When R$\bar{3}$m RbLaO$_{2}$(10$\bar{1}$4) on top of P6$_{3}$mc GaN(11$\bar{2}$0) is calculated with r²SCAN+rVV10 with HSE06 band edges, the valence offset (film less substrate) is -1.07 eV and the conduction offset (film less substrate) is 0.474 eV.
We ran r²SCAN+rVV10 with HSE06 band edges on Fm$\bar{3}$m Mg$_{2}$Si(110) on top of Pnma CaZrO$_{3}$(100) and found that its valence offset (film less substrate) is 4.52 eV and its conduction offset (film less substrate) is -0.57 eV.
When R-3m RbHoO2(0001) on P63/mmc InGaO3(10-10) is calculated with r²SCAN+rVV10 with HSE06 band edges (remark: 4f levels left out), the valence offset (film less substrate) is 2.38 eV and the conduction offset (film less substrate) is 4.15 eV.
When Fm$\bar{3}$m RbBr(100) on top of I4/mmm Sr$_{4}$As$_{2}$O(001), coincidence cell 2 is calculated with r²SCAN+rVV10 with HSE06 band edges, the valence offset (film less substrate) is -3.37 eV and the conduction offset (film less substrate) is 0.247 eV.
We ran r²SCAN+rVV10 with HSE06 band edges on Pnna BiTaO$_{4}$(010) on top of P2/c GdTaO$_{4}$(001) (remark: 4f levels left out) and found that its valence offset (film less substrate) is 2.41 eV and its conduction offset (film less substrate) is 1.02 eV.
When Fd-3m ZnAl2S4(110) on R-3m B(11-20) is calculated with r²SCAN+rVV10 with HSE06 band edges, the valence offset (film less substrate) is -3.28 eV and the conduction offset (film less substrate) is -1.92 eV.
We ran r²SCAN+rVV10 with HSE06 band edges on F$\bar{4}$3m ErAuSn(110) on top of P$\bar{4}$m2 AlGaAs$_{2}$(112) [zincblende (110)] (remark: 4f levels left out) and found that its valence offset (film less substrate) is 1.07 eV and its conduction offset (film less substrate) is -0.65 eV.
When P4$_{3}$2$_{1}$2 ZnP$_{2}$(001) on top of P$\bar{4}$m2 AlInP$_{2}$(001) [zincblende (100)] is calculated with r²SCAN+rVV10 with HSE06 band edges, the valence offset (film less substrate) is -0.122 eV and the conduction offset (film less substrate) is -0.184 eV.
We ran r²SCAN+rVV10 with HSE06 band edges on F$\bar{4}$3m GaN(110) on top of Pbcn CaB$_{2}$O$_{4}$(101) and found that its valence offset (film less substrate) is 2.26 eV and its conduction offset (film less substrate) is -1.95 eV.
When Pbca HfO$_{2}$(010) on top of Pnma Ca$_{2}$Ge(001) is calculated with r²SCAN+rVV10 with HSE06 band edges, the valence offset (film less substrate) is -4.86 eV and the conduction offset (film less substrate) is 0.45 eV.
We ran r²SCAN+rVV10 with HSE06 band edges on Pnma Sb2Se3(100) on F-43m CdS(110) and found that its valence offset (film less substrate) is 0.59 eV and its conduction offset (film less substrate) is -0.17 eV. In the lab, the interface of CdS with Sb2Se3 shows a conduction band offset of 0.01 eV (Sb2Se3's edge is the higher, film, from valence band offset and separately derived band gaps, HAXPES Kraut method).
We ran r²SCAN+rVV10 with HSE06 band edges on Fm$\bar{3}$m CaSe(100) on top of Pmn2$_{1}$ Cu$_{2}$CdSiSe$_{4}$(010) and found that its valence offset (film less substrate) is 0.01 eV and its conduction offset (film less substrate) is 1.28 eV.
We ran r²SCAN+rVV10 with HSE06 band edges on Fm$\bar{3}$m PbF$_{2}$(110) on top of Pm$\bar{3}$m BaZrO$_{3}$(110) and found that its valence offset (film less substrate) is -0.504 eV and its conduction offset (film less substrate) is 0.245 eV.
We ran r²SCAN+rVV10 with HSE06 band edges on Fm-3m Li2Te(111) on P4mm BaTiO3(210) and found that its valence offset (film less substrate) is 2.04 eV and its conduction offset (film less substrate) is 1.68 eV.
We ran r²SCAN+rVV10 with HSE06 band edges on P4/nmm LaOCl(001) on top of Fm$\bar{3}$m Li$_{2}$S(111) and found that its valence offset (film less substrate) is -2.88 eV and its conduction offset (film less substrate) is -1.60 eV.
When Pnma NaMgF$_{3}$(001) on top of Pnma LaGaO$_{3}$(001) is calculated with r²SCAN+rVV10 with HSE06 band edges, the valence offset (film less substrate) is -3.00 eV and the conduction offset (film less substrate) is 1.10 eV.
When I4/mmm SnF$_{4}$(001) on top of Pbam PbZrO$_{3}$(100), coincidence cell 2 is calculated with r²SCAN+rVV10 with HSE06 band edges, the valence offset (film less substrate) is -5.13 eV and the conduction offset (film less substrate) is -3.12 eV.
We ran r²SCAN+rVV10 with HSE06 band edges on P6$_{3}$mc AlN(11$\bar{2}$0) on top of P2/c InTaO$_{4}$(010) and found that its valence offset (film less substrate) is 0.921 eV and its conduction offset (film less substrate) is 1.21 eV.
When F$\bar{4}$3m AlAs(110) on top of P4$_{2}$/mnm Bi$_{2}$MgO$_{6}$(110) is calculated with r²SCAN+rVV10 with HSE06 band edges, the valence offset (film less substrate) is 1.56 eV and the conduction offset (film less substrate) is 2.48 eV.
When C2/c LaNbO$_{4}$(010) on top of P4$_{2}$/mnm TiO$_{2}$(100) is calculated with r²SCAN+rVV10 with HSE06 band edges, the valence offset (film less substrate) is -0.357 eV and the conduction offset (film less substrate) is 1.53 eV.
When F$\bar{4}$3m InSb(100) on top of P$\bar{4}$m2 HgCdTe$_{2}$(001) [zincblende (100)] is calculated with r²SCAN+rVV10 with dielectric-dependent hybrid r²SCAN band edges (remark: not checked against measurements), the valence offset (film less substrate) is 0.28 eV and the conduction offset (film less substrate) is -0.15 eV.
We ran r²SCAN+rVV10 with HSE06 band edges on R$\bar{3}$ MnTiO$_{3}$(01$\bar{1}$2) on top of F$\bar{4}$3m AlP(110) and found that its valence offset (film less substrate) is -1.07 eV and its conduction offset (film less substrate) is 0.02 eV.
We ran r²SCAN+rVV10 with HSE06 band edges on F$\bar{4}$3m GaAs(110) on top of Pm$\bar{3}$m BaSnO$_{3}$(110) and found that its valence offset (film less substrate) is 3.19 eV and its conduction offset (film less substrate) is 1.91 eV.
When P6$_{3}$/mmc MgMoN$_{2}$(10$\bar{1}$0) on top of Pnnm InS(101) is calculated with r²SCAN+rVV10 with HSE06 band edges, the valence offset (film less substrate) is 1.87 eV and the conduction offset (film less substrate) is 1.26 eV.
We ran r²SCAN+rVV10 with HSE06 band edges on P4bm Ba$_{2}$TiSi$_{2}$O$_{8}$(100) on top of P$\bar{6}$m2 GaSe(0001) and found that its valence offset (film less substrate) is -2.50 eV and its conduction offset (film less substrate) is 1.58 eV.
When Pn$\bar{3}$m Cu$_{2}$O(110) on top of P4$_{2}$/mnm GeO$_{2}$(100) is calculated with r²SCAN+rVV10 with HSE06 band edges, the valence offset (film less substrate) is 3.32 eV and the conduction offset (film less substrate) is 1.52 eV.
We ran r²SCAN+rVV10 with HSE06 band edges on Im$\bar{3}$ IrAs$_{3}$(110) on top of Fm$\bar{3}$m Mg$_{2}$Sn(110) and found that its valence offset (film less substrate) is 0.274 eV and its conduction offset (film less substrate) is 0.962 eV.
We ran r²SCAN+rVV10 with HSE06 band edges on R3m BaTiO$_{3}$(11$\bar{2}$0) on top of P3$_{1}$21 BaZnO$_{2}$(01$\bar{1}$2) and found that its valence offset (film less substrate) is -0.510 eV and its conduction offset (film less substrate) is -0.824 eV.
When Pmc2$_{1}$ AlGaN$_{2}$(110) [wurtzite (10-10)] on top of Fdd2 Sr$_{3}$As$_{4}$(010) is calculated with r²SCAN+rVV10 with HSE06 band edges, the valence offset (film less substrate) is -1.62 eV and the conduction offset (film less substrate) is 1.64 eV.
When R-3m CdCl2(0001) on R-3m RbPrSe2(10-11), fit 2 is calculated with r²SCAN+rVV10 with HSE06 band edges (remark: 4f levels left out), the valence offset (film less substrate) is -3.81 eV and the conduction offset (film less substrate) is -1.46 eV.
When Fm$\bar{3}$m KI(110) on top of P6$_{3}$/mmc WSe$_{2}$(0001), coincidence cell 2 is calculated with r²SCAN+rVV10 with HSE06 band edges, the valence offset (film less substrate) is -0.900 eV and the conduction offset (film less substrate) is 2.40 eV.
We ran r²SCAN+rVV10 with HSE06 band edges on a SiO2(101) (P4_12_12)/Ag2BaSnSe4(010) stack and found that its valence offset (film less substrate) is -4.46 eV and its conduction offset (film less substrate) is 2.22 eV.